Computed values

| compound | space group | theory | result |
|---|---|---|---|
| RbMnGaF₆ | P312, no. 149 | r2SCAN+U | effective density of valence states at 300 K 2.7e+21 per cm³; distance to the next valence band of its spin 0.00 eV; distance to the valence top of the other spin 2.95 eV |
| ordered Hf₀.₅Zr₀.₅N | P6₃/mmc, no. 194 | r2SCAN meta-GGA | highest mode slope 3.2 cm-1/GPa; highest mode Gruneisen parameter 1.42; least Gruneisen parameter of modes from 50 cm-1 1.4; bulk modulus 262 GPa |